First-principles data

r2SCAN gives Hf3Ru4Sn (Pmmm) an energy above the convex hull of 37 meV/atom, an atomization energy per atom of 6.68 eV atom⁻¹, a N(EF) of 0.06 per eV per atom, a bare electronic specific heat coefficient γ of 1.20 mJ/(mol K²), a crystallographic density Dx of 13.15 g cm⁻³ and an E_form (SOC) of -0.743 eV atom⁻¹.

r2SCAN gives Au3Ba2Zn (Fmmm) an energy above the convex hull of 0.0 meV/atom, an atomization energy per atom of 3.35 eV atom⁻¹, a N(EF) of 0.67 per eV per atom, a bare electronic specific heat coefficient γ of 9.48 mJ/(mol K²), a crystallographic density Dx of 9.14 g cm⁻³ and an E_form (SOC) of -0.709 eV atom⁻¹.

r2SCAN+rVV10 gives MnS4Ta (P2/m) an energy above the convex hull of 27 meV/atom, an atomization energy per atom of 5.00 eV atom⁻¹, a N(EF) of 0.29 per eV per atom, a bare electronic specific heat coefficient γ of 4.08 mJ/(mol K²), a crystallographic density Dx of 5.13 g cm⁻³ and an E_form (SOC) of -0.982 eV atom⁻¹.

r2SCAN gives F6NaRb4 (R-3c) an energy above the convex hull of 46 meV/atom, an atomization energy per atom of 3.46 eV atom⁻¹, a N(EF) of 1.03 per eV per atom, a bare electronic specific heat coefficient γ of 26.6 mJ/(mol K²) and a crystallographic density Dx of 3.71 g cm⁻³.

r2SCAN predicts that Pd5CuGe (C2/c) has an energy above the convex hull of 33 meV/atom, an atomization energy per atom of 4.30 eV atom⁻¹, a N(EF) of 0.37 per eV per atom, a bare electronic specific heat coefficient γ of 6.16 mJ/(mol K²) and a crystallographic density Dx of 10.73 g cm⁻³.

r2SCAN+rVV10 gives InMo3Te3 (P6_3/m) an energy above the convex hull of 0.0 meV/atom, an atomization energy per atom of 4.30 eV atom⁻¹, a N(EF) of 0.06 per eV per atom, a bare electronic specific heat coefficient γ of 1.05 mJ/(mol K²), a crystallographic density Dx of 7.35 g cm⁻³ and an E_form (SOC) of -0.270 eV atom⁻¹.

r2SCAN+U predicts that IrMn2O9Sr3 (P-3m1) has an energy above the convex hull of 27 meV/atom, a N(EF) of 0.28 per eV per atom, a bare electronic specific heat coefficient γ of 10.1 mJ/(mol K²), a crystallographic density Dx of 6.54 g cm⁻³ and an E_form (SOC) of -2.326 eV atom⁻¹.

r2SCAN predicts that GaGeSnY2 (Pmmn) has an energy above the convex hull of 69 meV/atom, an atomization energy per atom of 4.39 eV atom⁻¹, a N(EF) of 0.44 per eV per atom, a bare electronic specific heat coefficient γ of 5.20 mJ/(mol K²), a crystallographic density Dx of 6.27 g cm⁻³ and an E_form (SOC) of -0.745 eV atom⁻¹.

r2SCAN predicts that Co5CuTe8 (F-43m) has an energy above the convex hull of 28 meV/atom, an atomization energy per atom of 3.39 eV atom⁻¹, a N(EF) of 0.25 per eV per atom, a bare electronic specific heat coefficient γ of 8.1 mJ/(mol K²), a crystallographic density Dx of 7.47 g cm⁻³ and an E_form (SOC) of -0.124 eV atom⁻¹.

r2SCAN gives AuSc6Se5 (C2/m) an energy above the convex hull of 11 meV/atom, an atomization energy per atom of 5.01 eV atom⁻¹, a N(EF) of 0.33 per eV per atom, a bare electronic specific heat coefficient γ of 9.4 mJ/(mol K²), a crystallographic density Dx of 5.75 g cm⁻³ and an E_form (SOC) of -1.674 eV atom⁻¹.

r2SCAN gives Ir4Mg3Zr (P4/mmm) an energy above the convex hull of 7 meV/atom, an atomization energy per atom of 5.53 eV atom⁻¹, a N(EF) of 0.32 per eV per atom, a bare electronic specific heat coefficient γ of 6.00 mJ/(mol K²), a crystallographic density Dx of 12.52 g cm⁻³ and an E_form (SOC) of -0.589 eV atom⁻¹.

r2SCAN predicts that NiSb2Sm (P4/nmm) (remark: 4f levels left out) has an energy above the convex hull of 48 meV/atom, a N(EF) of 0.57 per eV per atom, a bare electronic specific heat coefficient γ of 5.32 mJ/(mol K²), a crystallographic density Dx of 8.18 g cm⁻³ and an E_form (SOC) of -0.796 eV atom⁻¹.

r2SCAN predicts that CePdZn (Pnma) has an energy above the convex hull of 0.0 meV/atom, an atomization energy per atom of 3.86 eV atom⁻¹, a N(EF) of 1.07 per eV per atom, a bare electronic specific heat coefficient γ of 7.59 mJ/(mol K²) and a crystallographic density Dx of 8.32 g cm⁻³.

r2SCAN predicts that Co2GaGe (P4/mmm) has an energy above the convex hull of 90 meV/atom, an atomization energy per atom of 4.10 eV atom⁻¹, a N(EF) of 0.32 per eV per atom, a bare electronic specific heat coefficient γ of 3.00 mJ/(mol K²) and a crystallographic density Dx of 9.17 g cm⁻³.

r2SCAN+rVV10 gives InSnSb (R3m) an energy above the convex hull of 132 meV/atom, an atomization energy per atom of 2.97 eV atom⁻¹, a N(EF) of 0.40 per eV per atom, a bare electronic specific heat coefficient γ of 2.85 mJ/(mol K²), a crystallographic density Dx of 6.76 g cm⁻³ and an E_form (SOC) of 0.001 eV atom⁻¹.

r2SCAN predicts that Al4CuGa2La (P4/mmm) has an energy above the convex hull of 0.0 meV/atom, an atomization energy per atom of 3.93 eV atom⁻¹, a N(EF) of 0.24 per eV per atom, a bare electronic specific heat coefficient γ of 4.40 mJ/(mol K²) and a crystallographic density Dx of 5.05 g cm⁻³.

r2SCAN predicts that CoFNa2Te2 (P-3m1) has an energy above the convex hull of 120 meV/atom, an atomization energy per atom of 3.26 eV atom⁻¹, a N(EF) of 0.15 per eV per atom, a bare electronic specific heat coefficient γ of 2.10 mJ/(mol K²), a crystallographic density Dx of 5.21 g cm⁻³ and an E_form (SOC) of -1.205 eV atom⁻¹.

r2SCAN predicts that La8Au2In (C2/m) has an energy above the convex hull of 28 meV/atom, an atomization energy per atom of 4.16 eV atom⁻¹, a N(EF) of 0.83 per eV per atom, a bare electronic specific heat coefficient γ of 21.4 mJ/(mol K²), a crystallographic density Dx of 7.61 g cm⁻³ and an E_form (SOC) of -0.473 eV atom⁻¹.

r2SCAN+rVV10 predicts that Ge3IrTe4Y8 (R-3m) has an energy above the convex hull of 50 meV/atom, an atomization energy per atom of 5.38 eV atom⁻¹, a N(EF) of 0.39 per eV per atom, a bare electronic specific heat coefficient γ of 14.7 mJ/(mol K²), a crystallographic density Dx of 6.24 g cm⁻³ and an E_form (SOC) of -1.334 eV atom⁻¹.

r2SCAN predicts that CaLaSi2 (Pmc2_1) has an energy above the convex hull of 37 meV/atom, an atomization energy per atom of 4.53 eV atom⁻¹, a N(EF) of 0.58 per eV per atom, a bare electronic specific heat coefficient γ of 5.48 mJ/(mol K²) and a crystallographic density Dx of 3.94 g cm⁻³.

r2SCAN gives AuPt4Pu (F-43m) an energy above the convex hull of 0.0 meV/atom, an atomization energy per atom of 5.59 eV atom⁻¹, a N(EF) of 0.78 per eV per atom, a bare electronic specific heat coefficient γ of 11.04 mJ/(mol K²), a crystallographic density Dx of 18.89 g cm⁻³ and an E_form (SOC) of -0.679 eV atom⁻¹.

r2SCAN predicts that CoScTi (P-62m) has an energy above the convex hull of 107 meV/atom, an atomization energy per atom of 4.64 eV atom⁻¹, a N(EF) of 1.14 per eV per atom, a bare electronic specific heat coefficient γ of 8.04 mJ/(mol K²) and a crystallographic density Dx of 5.13 g cm⁻³.

r2SCAN+rVV10 predicts that Bi4PdRh (P4/mmm) has an energy above the convex hull of 37 meV/atom, an atomization energy per atom of 3.60 eV atom⁻¹, a N(EF) of 0.41 per eV per atom, a bare electronic specific heat coefficient γ of 5.88 mJ/(mol K²), a crystallographic density Dx of 11.47 g cm⁻³ and an E_form (SOC) of -0.122 eV atom⁻¹.

r2SCAN gives O7Ru2Sr2 (Fd-3m) an energy above the convex hull of 81 meV/atom, an atomization energy per atom of 5.17 eV atom⁻¹, a N(EF) of 0.22 per eV per atom, a bare electronic specific heat coefficient γ of 5.8 mJ/(mol K²) and a crystallographic density Dx of 5.71 g cm⁻³.